DFT results

| Formula | Space group | Method | Remark | Result |
|---|---|---|---|---|
| orthorhombic Ba₃OTe₂ | Pnma | a photodiode's simulation (drift-diffusion, with HSE06's gap and AMSET on r2SCAN's bands) | - | photodiode bandwidth 1.17 GHz; bandwidth-efficiency product 1.17 GHz; saturation current density 94.3 A/cm²; quantum efficiency at 248 nm 100 % |
| orthorhombic Sr₂LaAlGe₂O₉ | Cmcm | a photodiode's simulation (drift-diffusion, with HSE06's gap and AMSET on r2SCAN's bands) | for evenly absorbed light, since the calculation absorbs none | photodiode bandwidth 0.32 GHz; saturation current density 68.7 A/cm² |